DFT results

La2S2HF [P-6m2, hexagonal]
functional: TASK
calculated band gap: 3.17 eV

copper molybdenum oxide Cu4Mo5O17 [P-1, triclinic], (001) facet
functional: r2SCAN meta-GGA
surface energy σ: 0.42 J/m^2

thallium nickel iodide Tl2NiI6 [C2/m, monoclinic]
functional: HSE06 hybrid DFT
magnitude of the largest Ni magnetic moment within atomic spheres: 1.17 μ_B
magnitude of the largest I magnetic moment within atomic spheres: 0.16 μ_B

barium cobalt gallium nitride BaCoGaN2 [P2_1, monoclinic]
functional: r2SCAN meta-GGA
calculated lowest direct bandgap: 0.44 eV

AsP [P-3m1, trigonal]
functional: HSE06 hybrid DFT
calculated monolayer bandgap E_g: 2.54 eV

radium uranium sulfide Ra2US4 [Pbam, orthorhombic]
functional: r2SCAN+rVV10
abs(m_spin) on U (SOC): 1.79 μ_B
total spin magnetization with SOC: 1.90 μB per formula unit

barium magnesium antimonide BaMg2Sb2 [P-3m1, trigonal]
functional: r2SCAN meta-GGA
λ (r2SCAN, electron doping of 0.05 e/atom): 0.164
ω_log (r2SCAN, electron doping of 0.05 e/atom): 13.2 meV
anisotropic T_c at a doping of 0.05 electrons per atom (r2SCAN): 0.0 K
r2SCAN-calculated critical temperature for superconductivity at an electron doping level of 0.05 per atom: 0.0 K

La-Ni-Ru compound LaNiRu [Imma, orthorhombic]
functional: r2SCAN meta-GGA
elastic shear modulus: 30.8 GPa
E: 85.5 GPa
Poisson ratio: 0.39
mass density: 9.42 g cm⁻³
bulk modulus under hydrostatic loading: 125 GPa
universal anisotropy factor A_U: 0.42

lanthanum diselenide (LaSe2) [P2_1/c, monoclinic], Br on the Se site, Wyckoff position 4e at (0.13, 0.74, 0.13)
functional: HSE06 hybrid DFT
remark: further charges may be stable
ε(0/+1) − E_v: 0.68 eV
donor ionization energy (0/+1): 0.00 eV

CrCl2F4 [C2/m]
functional: r2SCAN+rVV10
μ_Cr: 1.94 μ_B

potassium silver americium telluride KAg2AmTe4 [I4mm, tetragonal]
functional: r2SCAN+rVV10
μ_Am: 6.57 μ_B

protactinium copper phosphide PaCuP2 [I4/mmm, tetragonal]
functional: r2SCAN meta-GGA
real dielectric function ε_1(633 nm): 14
absorptive part ε_2 of the complex permittivity for 633 nm light: 22

Ag (001)/CdF2 (111)
functional: r2SCAN+rVV10 with HSE06 band edges
n-SBH: 0.41 eV

K3Sr2PuO6 [C2/m]
functional: r2SCAN meta-GGA
shortest Pu–O bond length: 2.17 Å
shortest Sr–O bond length: 2.53 Å
shortest K–O bond length: 2.72 Å

Ge5Te4S [Imm2], (010) surface, ending in GeTe over GeTe, from the bulk band edges
functional: r2SCAN+rVV10
surface EA: 4.03 eV

Ti3In [Fm-3m], neutral Ti vacancy (next to 8 Ti), 32-atom cell
functional: PBEsol+DMFT
largest screened d-shell local moment in the paramagnetic phase: 1.200 μ_B
max. d-shell μ_inst: 1.933 μ_B

cesium beryllium phosphide Cs4BeP2 [R-3m, rhombohedral]
functional: HSE06 hybrid DFT
lattice parameter along the a axis: 6.110 Å
c: 26.57 Å
mass density: 3.494 g cm⁻³
average nearest-neighbour interatomic distance: 2.917 Å
⟨d_NN⟩ for P: 1.991 Å

amorphous Si78Zr22 oxynitride with 35% N
functional: r2SCAN+rVV10
remark: a learned potential made the glass; this method failed its lab check; its conductivities tend to be low
k_AF (T = 300 K): 0.855 W/mK
α(300 K): 0.433 mm²/s

SrZrF6 [Fm-3m]
functional: r2SCAN meta-GGA
calculated band gap: 7.74 eV

Ru-Rh-Pd-Au compound Ru9Rh6PdAu8 [P31m, trigonal]
functional: r2SCAN meta-GGA
average volume per atom: 15.0 Å^3/atom

BeCN2 [I-42d, tetragonal], Li in an interstitial position
functional: r2SCAN with HSE06 band edges
unpaired electron number in the q = +1 state: 0.00
unpaired electron number in the q = 0 state: 1

Rh-Ni-Sn compound Rh2NiSn [I4/mmm, tetragonal]
functional: HSE06 hybrid DFT
calculated band gap: 0.00 eV

MgP4 [P21/c], electrons
functional: r2SCAN + spin-orbit coupling
remark: The undoped crystal's own electrons and holes change the coefficient by 10 μV/K or more up to 10¹⁸ per cm³ at 900 K, and the second set's often at heavier doping and lower temperature too. Those values hang on the gap, and on giving electrons and holes the same relaxation time. r2SCAN usually makes a gap too narrow. HSE06 gives these bands a gap of 1.20 eV
Seebeck coefficient α for a doping density of 1e+18/cm³ at 300 K: -474 μV K⁻¹
Seebeck coefficient α for a doping density of 1e+19/cm³ at 300 K: -280 μV K⁻¹
Seebeck coefficient α for a doping density of 1e+20/cm³ at 300 K: -117 μV K⁻¹
Seebeck coefficient α for a doping density of 1e+21/cm³ at 300 K: -24 μV K⁻¹

Zr-Pt-Cd compound ZrPt6Cd [P4/mmm, tetragonal]
functional: r2SCAN meta-GGA
volume-normalized absorption cross section of a small nanosphere in water (400–700 nm): 9.0 μm²/μm³
volume-normalized absorption cross section of a small nanosphere in water (700–1350 nm): 3.9 μm²/μm³

rhombohedral Al2O3 (0001) covered by AlInP2 (100) [zincblende (110)]
functional: r2SCAN+rVV10 with HSE06 band edges
band offset VBM(AlInP2) − VBM(Al2O3): 3.12 eV
band offset CBM(AlInP2) − CBM(Al2O3): -2.88 eV

KZnAsSe3 [P2_1/m, monoclinic]
functional: r2SCAN+rVV10
potassium 3p occupation number per atom: 6.0
occupied K 3p band center relative to the valence band maximum: -13.60 eV
zinc 3d occupation number per atom: 10
occupied Zn 3d band center relative to the valence band maximum: -6.39 eV
arsenic 4s occupation number per atom: 1.9
occupied As 4s band center relative to the valence band maximum: -9.76 eV

Ca-Zn-In compound Ca2Zn2In [Immm, orthorhombic]
functional: r2SCAN meta-GGA
mean Bader effective charge Q_B of Ca: 1.33 e
mean Bader effective charge Q_B of Zn: -0.81 e
mean Bader effective charge Q_B of In: -1.05 e

ceria (CeO2), vacancy on the O sublattice
functional: DD-RSH-CAM
remark: further charges may be stable
ZPL (h⁺ capture at q = +1): 3.35 eV
relaxation energy for hole capture in charge state +1: 1.12 eV
⟨ħω⟩ (h⁺ capture, initial q = +1): 64 meV
HR factor S, lower limit (h⁺ capture, charge state +1): 17.6
ΔE_b (classical, nonradiative hole capture, q = +1): 1.11 eV
PL band maximum ħω_max for radiative capture of a VBM hole in charge state +1: 2.23 eV

LiLa2Pt4Si3 [P-4m2]
functional: r2SCAN meta-GGA
real dielectric function ε_1(633 nm): -0.96
absorptive part ε_2 of the complex permittivity for 633 nm light: 14

CeCm4N5 [R-3m, rhombohedral]
functional: r2SCAN meta-GGA
cerium 5d occupation number per atom: 1.6
mean energy of the filled cerium 5d states measured from the Fermi level: -2.93 eV
cerium 4f occupation number per atom: 1.0
mean energy of the filled cerium 4f states measured from the Fermi level: -1.10 eV
Cm 6d PDOS per atom integrated over occupied states: 1.5
centroid of the occupied Cm 6d PDOS (E_F = 0): -2.95 eV

gallium titanium vanadium selenide GaTiV3Se8 [R3m, rhombohedral]
functional: r2SCAN meta-GGA
total magnetic moment per atom: 0.46 μB per atom

Zr-Ti-Pt compound ZrTiPt [P4/nmm, tetragonal]
functional: DFT (PBEsol)
average volume per atom: 17.5 Å^3/atom